Within hybrid DFT (HSE06), scheelite-type ZrSiO₄ is found to have a calculated smallest direct band-gap energy Eg,dir of 6.08 eV.

Within hybrid DFT (HSE06), Cu₂NiO₂ in C2/c, no. 15 is found to have a highest Γ-point phonon frequency without LO–TO splitting (HSE06) of 615 cm^-1, an integrated molar absorption coefficient of the strongest IR line at the HSE06 level of 524 km/mol per formula unit, a volume-normalised total infrared band strength at the HSE06 level of 24.55 km/mol per Å³, a HSE06 IR intensity ratio I_max/ΣI of 33 % and a wavenumber of the most intense infrared band calculated with HSE06 of 599 cm^-1.

CdZn2S3 in I-4m2 (+1.5% biaxial strain in the (001) plane) was studied in DFT (r2SCAN), where its calculated Eg equals 2.13 eV.

CdBeTe2 in Cm (at 600 K) was studied in r2SCAN+rVV10, where its lattice thermal conductivity (kL) equals 2.6 W m⁻¹ K⁻¹, its lattice thermal conductivity κ_pure of isotopically pure material equals 2.6 W m⁻¹ K⁻¹, its lattice thermal conductivity at a grain size of 100 nm equals 1.6 W m⁻¹ K⁻¹, its lattice thermal diffusivity equals 1.8 mm²/s, its heat capacity at constant volume (Cv) equals 1.45 MJ/(m³ K) and its heat-capacity-weighted anharmonic linewidth (% of frequency) equals 2.6.

Within DFT (r2SCAN), Cs₂GeF₂Cl₄ in I4/mmm, no. 139 is found to have a lattice parameter a of 7.055 angstrom, a c lattice constant of 10.29 angstrom, a ρ_calc of 3.361 g cm⁻³, an average nearest-neighbour interatomic distance of 2.425 angstrom, a minimum distance from F to its nearest neighbors of 1.801 angstrom and a d_max from F to its first coordination shell of 1.801 angstrom.

Within r2SCAN+D3(BJ), Ti₂VSSe₅ in P3m1, no. 156 is found to have an average volume per atom of 20.8 Å³/atom.

Mn5Si3 in I4/mcm was studied in DFT (r2SCAN), where its magnetic polarization J equals 1.61 T and its spin polarization at EF equals -13 %.

HfCu₆Al₆ in Immm, no. 71 was studied in DFT (r2SCAN), where its average volume per atom equals 13.7 Å³/atom.

Within r2SCAN with spin–orbit coupling, hole transport in SrGeOSe₂ in P2₁2₁2₁, no. 19 is found to have a Seebeck coefficient at 600 K and a carrier concentration of 1e+18 cm⁻³ of 640 μV K⁻¹, a Seebeck coefficient at 600 K and a carrier concentration of 1e+19 cm⁻³ of 443 μV K⁻¹, a Seebeck coefficient at 600 K and a carrier concentration of 1e+20 cm⁻³ of 254 μV K⁻¹ and a Seebeck coefficient at 600 K and a carrier concentration of 1e+21 cm⁻³ of 110 μV K⁻¹.

Within DFT (r2SCAN), Y₃Ir₉Sn₃Si₂ in P6̄2m, no. 189 is found to have an electron occupation of the 5p subshell per tin atom of 2.7, an occupied Sn 5p band center relative to the Fermi level of -4.26 eV, an electron occupation of the 3p subshell per silicon atom of 2.7 and an occupied Si 3p band center relative to the Fermi level of -4.98 eV.

Within DFT (r2SCAN), La₂Ga₂Si in C2/m, no. 12 is found to have a shortest Ga–Ga distance of 2.44 angstrom, a shortest Ga–Si distance of 2.45 angstrom, a shortest La–Ga distance of 3.16 angstrom and a shortest La–Si distance of 3.21 angstrom.

Within DFT (r2SCAN), Cu₂Au₁₃ in P1̄, no. 2 is found to have a calculated Eg of 0.00 eV.

Within DFT (r2SCAN), Cs2PdF5 in P4/mmm is found to have an average volume per atom of 22.1 Å³/atom.

GaHf2SbO8 in Immm was studied in DFT (r2SCAN), where its G equals 106 GPa and its Young's modulus of elasticity equals 274 GPa.

Within r2SCAN+rVV10, ordered Ba₀.₅Sr₀.₅Te in P4/mmm, no. 123 (at T = 600 K) is found to have a κL along a in a single 100 nm grain of 2.3 W m⁻¹ K⁻¹, a lattice thermal conductivity κL of an individual 100 nm crystallite along the b axis of 2.3 W m⁻¹ K⁻¹ and a lattice thermal conductivity along the c axis within a single 100 nm grain of 2.0 W m⁻¹ K⁻¹.

Within DFT (r2SCAN), Ti₂CoRhSb₂ in Pm, no. 6 is found to have an energy above the convex hull of 13 meV per atom, a cohesive energy of 4.89 eV per atom, a ρ_calc of 7.76 g cm⁻³ and a formation enthalpy with spin-orbit coupling of -0.783 eV per atom.